compound & space group & theory & result \\
\hline
CoSi2 & P6/mmm & DFT-PBE & unit cell volume (3 atoms) 37.71 Å³ \\
tetragonal YTiAl2O6 & I-42m, #121 & rVV10+U & unit cell volume 199.3 Å³; number of atoms in the cell 20; volume per atom 9.965 Å³ \\
CaLaTeSe & R3m & rev-vdW-DF2 & volume of the conventional unit cell (hexagonal axes) 360.1 Å³; number of formula units Z 3; volume per atom 30.01 Å³ \\
LaInSeTe & R3m & MACE-MPA-0 (machine-learned potential) & unit-cell volume (hexagonal axes) 423.5 Å³; number of atoms in the cell 12 \\